[DFT-r2SCAN] MnCr2Te4 (Fdd2): calculated band gap = 0.0 eV